Computed values

MGGAC gives the V-Fe-Cu compound VFeCu4 (#65) (remark: doubtful) a magnetic moment of 0.00 μB per atom.

ensemble Monte Carlo (on r²SCAN's valleys corrected by HSE06) predicts that chalcopyrite AlCuS2 (bands: hse06, direction: fastest, kelvin: 300, field: 100, length: 50) has an electron vd,max of 1.27 10⁷ cm/s, an electric field to reach 90% of the maximum electron drift velocity of 49 kV/cm, an electron drift velocity reduction from E_peak to 2E_peak of 8 %, a drift velocity of electrons in an electric field of 100 kV/cm of 1.27 10⁷ cm/s, a mean electron energy ⟨E⟩ (F = 100 kV/cm) of 0.180 eV and a mean electron velocity over the first 50 nm of travel (E = 100 kV/cm) of 1.48 10⁷ cm/s.

r2SCAN gives La2Ni4PtGe3 (P-4m2) an optical dielectric constant (real part, 633 nm) of -5.4 and an imaginary dielectric function ε2(633 nm) of 18.

r2SCAN gives KBiCu2S3 (P-1) a second-order elastic constant C45 of 0.8 GPa, a second-order elastic constant C46 of 0.5 GPa and a second-order elastic constant C56 of -0.6 GPa.

HSE06 gives zirconium incorporated on the tungsten sublattice in tungstenite (WS2) (#194) a zero-phonon line (ZPL) for hole capture at q = -2 of 0.86 eV, a dFC (hole capture, initial charge state -2) of 0.02 eV, an Eem (radiative h⁺ capture, initial charge -2) of 0.84 eV and a FWHM at 300 K of the luminescence from hole capture by a centre of charge -2 of 0.07 eV.

r2SCAN gives lutetium tantalum oxide (Lu2Ta2O7) (#227) a Ta quadrupolar coupling magnitude of 1937 MHz and a highest NQR transition frequency for Ta of 415 MHz.

r²SCAN+rVV10 shifted to the HSE06 gap gives C13H19NO2 (#2) a long-wavelength refractive index of 1.68, a high-frequency dielectric constant ε∞ of 2.81, an optical constant n at 589 nm of 1.70, a long-wavelength birefringence of 0.183, a birefringence Δn at 589 nm of 0.216 and an Abbe coefficient of 33.

PET-OMat-S (machine-learned potential) gives Sc7Fe2Te2 (Imm2) a G_VRH of 32.25 GPa, a Young's modulus (Voigt–Reuss–Hill average) of 83.63 GPa, a ν (Hill average) of 0.297, a polycrystalline longitudinal elastic wave velocity vl of 4.821 km/s, an isotropic aggregate VS of 2.593 km/s and a Debye temperature from elastic wave velocities of 310.2 K.